First-principles data

Within r2SCAN+SOC, the (100) surface of IrPdGe2 (space group Pmn21) (7.3 Å film) is found to have a work function of 4.72 eV.

Within r2SCAN, the (100) Cu2 Hg1 In2 S5 surface (space group Cm) (top layer HgS, then In) is found to have a work function of 3.91 eV.

Within r2SCAN+rVV10, the (40-1) Cr1 S6 Ti2 surface (space group C2/m) (top layer S, then Ti) is found to have a work function of 6.45 eV.

Within r2SCAN, the (310) Al9 Co3 Y2 surface (space group Cmcm) (no spin) is found to have a work function of 3.43 eV.

The (10-10) surface of YSc6Zr (space group P-6m2) (ending in 2 Sc over ScZr) was studied in r2SCAN, where its work function equals 3.46 eV.

the (110) Cr1 Rh4 surface (space group I4/m) (12.6 Å film) was studied in v2-sregTM, where its work function equals 4.62 eV.

Within r2SCAN, the (20-21) Ca2 Ni1 Si3 surface (space group P6/mmm) (no spin) is found to have a work function of 3.75 eV.

Within r2SCAN, the (110) Ir3 Ni1 Rh2 Ta2 surface (space group P-4m2) (no spin) is found to have a work function of 4.27 eV.

the (10-11) ε-NiIn surface (top layer 2 Ni, then In) was studied in r2SCAN, where its work function equals 4.43 eV.